Zn3Cd2S2Te3 in Cm by DFT-PBEsol → volume of the unit cell (20 atoms) 527.5 Å³
Hf3C2O in P-3m1 by r2SCAN-L → volume of the unit cell 74.06 Å³, number of atoms in the cell 6, volume per atom 12.34 Å³
rutile-type TaO2 by DFT-PBEsol → volume of the unit cell 70.18 Å³, number of formula units Z 2, volume per atom 11.70 Å³
Mn3OF5 in P-1 by DFT-PBEsol (remark: not the ground state) → volume of the unit cell (18 atoms) 217.8 Å³
Ru2NbLi in Fm-3m by DFT-r2SCAN → volume of the unit cell (16 atoms) 224.2 Å³
Ge2BiSbTe5 in Cm by DFT-r2SCAN → volume of the unit cell (Z = 2) 589.7 Å³
NaBeAs in P63/mmc by DFT-r2SCAN → volume of the unit cell 111.5 Å³, number of formula units Z 2
Co2O5SeCl in P2_1/m by r2SCAN+U → volume of the unit cell (Z = 2) 259.6 Å³, volume per atom 14.42 Å³
La2SbN in C2/c by r2SCAN+rVV10 → volume of the unit cell 460.2 Å³, number of atoms in the cell 16
PtPdSi in Pm by DFT-PBEsol → volume of the unit cell 127.3 Å³, number of atoms in the cell 9
Co2Pd in P6_3/mmc by DFT-PBE → volume of the unit cell 76.97 Å³, number of atoms in the cell 6
NiK2P2 in Cmcm by DFT-PBE → volume of the unit cell 523.8 Å³, number of formula units Z 4
VOCl in Pmmn by vdW-DF3-opt2 → volume of the unit cell 91.80 Å³, number of atoms in the cell 6
RbAu in F-43m by r2SCAN+rVV10 → volume of the unit cell (8 atoms) 453.0 Å³
TaSbO5 in Pm by DFT-PBEsol → volume of the unit cell 96.15 Å³, number of formula units Z 1
AlRe5 in Cmmm by AM05 → volume of the unit cell 173.3 Å³, number of atoms in the cell 12